First-principles data

orthorhombic InAl2N3 in Cmc2_1, neutral aluminum vacancy (V_Al) by DFT-r2SCAN => change of the net moment by a vacancy 3 μB
tetragonal V8Ta in I4/mmm, +0.75% equibiaxial strain in (001) by DFT-r2SCAN => lattice constant a 9.161 Å, lattice constant c 2.999 Å, density 7.765 g/cm³, mean distance to the nearest neighbour 2.537 Å, shortest distance from Ta to its first shell of neighbours 2.716 Å, longest distance from Ta to its first shell of neighbours 3.103 Å
orthorhombic calcium bismuth tantalate, electron carriers by HSE06 + spin-orbit coupling => highest power factor over relaxation time (300 K) 4.5 ×10¹⁰ W/(m K² s), highest power factor over relaxation time (600 K) 14 ×10¹⁰ W/(m K² s), highest power factor over relaxation time (900 K) 26 ×10¹⁰ W/(m K² s)
quicklime, temperature: 300, carriers: electrons, doping: 19 by DFT-r2SCAN => ratio of the best axis's peak power factor with electrons at 300 K by AMSET to the worst axis's at that doping 1.0, peak figure of merit with electrons at 300 K for an assumed lattice 0.42, electrons' deformation potential 3.2 eV, electronic permittivity, as AMSET was given it 3.5
trigonal Ge2Sb2Se5 in P-3m1 by DFT-HSE06 => theoretical band gap 0.36 eV
trigonal ytterbium oxyselenide in P-3m1 by DFT-r2SCAN => elastic constant (C11) 187 GPa, elastic constant (C12) 92.9 GPa, elastic constant (C13) 64.9 GPa, elastic constant (C33) 158 GPa, elastic constant (C44) 68.1 GPa, elastic constant (C14) -4.0 GPa
Eu2Os3B5 in C2, (100) surface, ending in Eu over B by DFT-r2SCAN => outer atoms move out from slab middle (Eu) 0.03 Å
tetragonal K2NaZnF6 in I4/m by DFT-r2SCAN (remark: doubtful) => volume 14.1 Å³ per atom